Simulation summary

At the PET-OMat-S (machine-learned potential) level, BeZnS2 in No. 8 shows a volume of the conventional unit cell of 138.4 Å³, a number of atoms in the cell of 8 and a volume per atom of 17.30 Å³.

According to vdW-DF-cx, rock-salt YS in No. 225 has a unit cell volume of 164.2 Å³, a number of atoms in the cell of 8 and a volume per atom of 20.52 Å³.

At the DFT-PBEsol level, CeC2 in No. 139 shows a unit cell volume of 85.87 Å³ and a number of formula units Z of 2.

At the DFT-r2SCAN level, Mo2NiB2 in No. 71 shows a unit cell volume of 102.2 Å³ and a number of formula units Z of 2.

At the r²SCAN+rVV10 level, AgAl5S8 in No. 166 shows a conventional cell volume (hexagonal axes) of 1542 Å³, a number of formula units Z of 6 and a volume per atom of 18.36 Å³.

At the DFT-r2SCAN level, BaSc2Sn3 in No. 164 shows a unit cell volume of 180.8 Å³ and a number of formula units Z of 1.

At the DFT-r2SCAN level, Sr2SiS4 in No. 11 shows a volume of the unit cell of 345.0 Å³ and a number of atoms in the cell of 14.

According to DFT-r2SCAN, AlTe in No. 225 has a unit cell volume of 199.1 Å³ and a number of atoms in the cell of 8.

According to DFT-r2SCAN, HfCuSiAs in No. 129 has a cell volume of 126.9 Å³ and a number of atoms in the cell of 8.

According to DFT-r2SCAN, Mo3OS3 in No. 148 has a conventional cell volume (hexagonal axes) of 783.7 Å³, a number of atoms in the cell of 42 and a volume per atom of 18.66 Å³.

At the DFT-r2SCAN level, beta-brass (CuZn) in No. 221 shows a volume of the conventional unit cell of 24.86 Å³ and a number of atoms in the cell of 2.

According to rVV10, Al2InGaTe2SeS in No. 8 has a unit-cell volume of 475.3 Å³, a number of formula units Z of 2 and a volume per atom of 29.70 Å³.

According to DFT-r2SCAN, ThMnNiGe2 in No. 119 has a volume of the conventional unit cell of 177.7 Å³ and a number of formula units Z of 2.

According to DFT-r2SCAN, CaMnSe2 in No. 166 has a volume of the conventional unit cell (hexagonal axes) of 276.5 Å³, a number of formula units Z of 3 and a volume per atom of 23.04 Å³.

According to DFT-r2SCAN, YTaSi in No. 129 has a cell volume V of 124.4 Å³ and a number of atoms in the cell of 6.

According to DFT-r2SCAN, B-phase VO2 has a unit cell volume (Z = 8) of 270.1 Å³.

According to DFT-r2SCAN, Co4Ni in No. 71 has a unit cell volume of 107.2 Å³, a number of formula units Z of 2 and a volume per atom of 10.72 Å³.

At the TM level, NbPt2Zn3 in P4/mmm shows a volume of the unit cell (Z = 1) of 87.21 Å³ and a volume per atom of 14.54 Å³.

According to rev-vdW-DF2, rhombohedral P has a unit cell volume (hexagonal axes) of 96.82 Å³ and a number of atoms in the cell of 6.

At the DFT-r2SCAN level, TiHgS2 in No. 166 shows a unit cell volume (hexagonal axes) of 265.9 Å³ and a number of atoms in the cell of 12.

At the DFT-PBEsol level, Ag3AuS2 in No. 166 shows a volume of the unit cell (hexagonal axes, Z = 3) of 442.7 Å³.

According to DFT-PBEsol, BaEuTi2O5 in No. 107 has a cell volume of 474.8 Å³, a number of formula units Z of 4 and a volume per atom of 13.19 Å³.

At the DFT-PBE level, Ca3Mg3N4 in No. 10 shows a volume of the conventional unit cell of 161.6 Å³, a number of atoms in the cell of 10 and a volume per atom of 16.16 Å³.

At the r²SCAN+rVV10 level, TaW4Cr4 in No. 139 shows a unit cell volume of 253.9 Å³ and a number of formula units Z of 2.